Simulation summary

r2SCAN+D3(BJ)-ATM run on BaAs2B2O7 [R32] finished: V/N = 12.7 Å^3/atom
r2SCAN+U+rVV10 run on RbCuSbCl6 [P1, triclinic] finished: Cu-projected spin moment magnitude from a calculation with spin-orbit coupling = 0.58 μ_B